Calculations on monoclinic Y₂NiF₈ in C2/m with r2SCAN+rVV10 yield a volume of the conventional unit cell (22 atoms) of 281.5 Å³.

Calculations on tetragonal Hg₃(SCN)Cl₂ in I4/mmm with r2SCAN meta-GGA yield a volume of the conventional unit cell (32 atoms) of 785.0 Å³ and a volume per atom of 24.53 Å³.

Calculations on hexagonal ZrPtGe in P6₃mc with PET-OMat-S (machine-learned potential) yield a volume of the conventional unit cell (6 atoms) of 109.1 Å³.

Calculations on rhombohedral MgCd₃Pt₆Si₂ in R3m with r2SCAN meta-GGA yield a volume of the conventional unit cell (hexagonal axes) of 594.9 Å³, a number of atoms in the cell of 36 and a volume per atom of 16.52 Å³.

Calculations on tetragonal Zn₂BNbAs₄ in I-4 with PET-MAD-S 1.6 (machine-learned potential) yield a volume of the conventional unit cell (Z = 2) of 331.3 Å³.

With r2SCAN meta-GGA, we obtain for orthorhombic Sc₄NTe₃ in Cmmm a volume of the conventional unit cell (Z = 2) of 349.1 Å³ and a volume per atom of 21.82 Å³.

With SCAN+rVV10, we obtain for monoclinic TiPtO₄ in P2/m a volume of the conventional unit cell (6 atoms) of 63.46 Å³.

With HSE06 hybrid DFT, we obtain for CaPb2F6 in P-62m a volume of the conventional unit cell (Z = 1) of 130.2 Å³.

Calculations on tetragonal CuInSn in P4₂/mmc with WC yield a volume of the conventional unit cell (Z = 2) of 129.2 Å³.

Calculations on CsTi2Cl7 in P2/c with r2SCAN+U+rVV10 yield a volume of the conventional unit cell of 517.4 Å³, a number of atoms in the cell of 20 and a volume per atom of 25.87 Å³.

Calculations on orthorhombic GaIn₃N₄ in Pmn2₁ with HSE06 hybrid DFT yield a volume of the conventional unit cell of 229.1 Å³ and a number of formula units Z of 2.

With r2SCAN meta-GGA, we obtain for monoclinic Cu₂HgGeS₄ in Pc a volume of the conventional unit cell of 318.9 Å³ and a number of atoms in the cell of 16.

With HSE06+D3, we obtain for monoclinic Ba₂Cu₂ZrS₅ in C2/m a volume of the conventional unit cell of 422.6 Å³ and a number of formula units Z of 2.

Calculations on rhombohedral Ti₃Co₄Pt in R-3m with AM05 yield a volume of the conventional unit cell (hexagonal axes, 24 atoms) of 296.4 Å³ and a volume per atom of 12.35 Å³.

Calculations on orthorhombic MnCoAs in Pnma with r2SCAN meta-GGA yield a volume of the conventional unit cell of 159.4 Å³ and a number of atoms in the cell of 12.

Calculations on cubic Er₃Cu₃Sb₄ in I-43d with r2SCAN meta-GGA yield a volume of the conventional unit cell of 854.4 Å³ and a number of atoms in the cell of 40.

With r2SCAN+D4, we obtain for C4HN5 in P21/c a volume of the conventional unit cell of 493.2 Å³ and a number of atoms in the cell of 40.

Calculations on orthorhombic YAu₃Al₂ in Cmmm with r2SCAN meta-GGA yield a volume of the conventional unit cell (Z = 2) of 225.4 Å³.

With r2SCAN meta-GGA, we obtain for cubic PaB₆ in Pm-3m a volume of the conventional unit cell of 67.13 Å³, a number of atoms in the cell of 7 and a volume per atom of 9.590 Å³.

Calculations on MoTe2F in R-3m with r2SCAN meta-GGA (remark: doubtful: a missing or small moment may come from starting with too little spin, or none) yield a volume of the conventional unit cell (hexagonal axes) of 278.5 Å³ and a number of atoms in the cell of 12.

Calculations on hexagonal CaYGa₄ in P6/mmm with r2SCAN meta-GGA yield a volume of the conventional unit cell (6 atoms) of 131.2 Å³.

Calculations on skutterudite IrSb₃ with vdW-DF2 yield a volume of the conventional unit cell (32 atoms) of 917.8 Å³.

With SevenNet-0 (machine-learned potential), we obtain for rhombohedral CuScO₂ in R3m a volume of the conventional unit cell (hexagonal axes) of 159.7 Å³ and a number of atoms in the cell of 12.

Calculations on Pb3In2O5F2 in I4/mmm with SevenNet-l3i5 (machine-learned potential) yield a volume of the conventional unit cell of 395.1 Å³, a number of atoms in the cell of 24 and a volume per atom of 16.46 Å³.

With GFN1-xTB (tight binding), we obtain for monoclinic AlInP₂ in Cm a volume of the conventional unit cell (16 atoms) of 380.4 Å³.

Calculations on zinc-blende GaSb in F-43m with DFT (PBE) yield a volume of the conventional unit cell (Z = 4) of 239.5 Å³.

Calculations on orthorhombic W₂MoCo₃ in Pmm2 with r2SCAN meta-GGA yield a volume of the conventional unit cell (6 atoms) of 77.84 Å³.

With PBE+D3(BJ), we obtain for BiSc3SeTe5 in Cm a volume of the conventional unit cell (Z = 2) of 567.7 Å³ and a volume per atom of 28.39 Å³.

With PBE+U, we obtain for V2In4O9 in Pbam a volume of the conventional unit cell of 482.4 Å³, a number of atoms in the cell of 30 and a volume per atom of 16.08 Å³.

With r2SCAN+U, we obtain for monoclinic Li₂CoF₅ in C2/c a volume of the conventional unit cell of 326.4 Å³ and a number of formula units Z of 4.

With r2SCAN+rVV10, we obtain for orthorhombic Cs₂NaAlAs₂ in Ibam a volume of the conventional unit cell of 730.8 Å³ and a number of formula units Z of 4.

Calculations on tetragonal TiVO₄ in I-4m2 with SevenNet-l3i5 (machine-learned potential) yield a volume of the conventional unit cell (12 atoms) of 139.2 Å³ and a volume per atom of 11.60 Å³.